According to Boltzmann equation in PET-MAD, on a structure that the potential relaxed and DFT didn't, Ba2Sr2AlAsO8 (space group Pc) (temperature: 300) has a mean lattice thermal conductivity at 300 K by the Boltzmann equation in a learned potential of 0.86 W/(m K), a lattice thermal conductivity in its best direction at 300 K by the Boltzmann equation in a learned potential of 0.92 W/(m K), a lattice thermal conductivity in its worst direction at 300 K by the Boltzmann equation in a learned potential of 0.76 W/(m K), a ratio of the best direction's lattice thermal conductivity to the worst's at 300 K by the Boltzmann equation in a learned potential of 1.22, a mean lattice thermal conductivity with one isotope of each element at 300 K by the Boltzmann equation in a learned potential of 0.86 W/(m K) and a mean width of the phonons, as a share of their frequency, at 300 K by the Boltzmann equation in a learned potential of 5.25 %.